DFT results

[DFT (PBE)] Cd₅Se₄Te (I4̄m2): cell volume = 619.5 Å³, number of formula units Z = 2
[DFT (r2SCAN)] Nb₆C₅N (C2/m): cell volume (Z = 2) = 268.6 Å³
[SevenNet-l3i5+D3(BJ) (machine-learned potential)] ordered Mg₀.₅Zn₀.₅Se (R3m): cell volume (hexagonal axes) = 291.5 Å³, number of atoms in the cell = 12
[MACE-MPA-0 (machine-learned potential)] InCuAg₄ (F4̄3m): cell volume (24 atoms) = 469.0 Å³
[DFT (r2SCAN)] Ga₅CuS₈ (P4̄2m): cell volume (Z = 1) = 288.5 Å³, volume per atom = 20.61 Å³
[DFT (PBE)] Zn₃Mn (Pm3̄m) (remark: not the ground state): cell volume (Z = 1) = 54.29 Å³
[DFT (r2SCAN)] PdZrF6 (Fm-3m): cell volume (Z = 4) = 581.8 Å³
[DFT (PBEsol)] HgLi₂SiS₃Se (Cm): cell volume (16 atoms) = 335.6 Å³
[hybrid DFT (HSE06)] Ga₅N₄P (Imm2): cell volume (Z = 2) = 256.9 Å³
[SevenNet-0 (machine-learned potential)] VZr₃N₄ (Pmm2): cell volume = 92.21 Å³, number of formula units Z = 1, volume per atom = 11.53 Å³
[DFT (r2SCAN)] Rb2Bi (Pnma): cell volume = 1112 Å³, number of atoms in the cell = 24, volume per atom = 46.34 Å³
[DFT (PBEsol)] BaSr2Ag4 (Immm): cell volume (14 atoms) = 412.7 Å³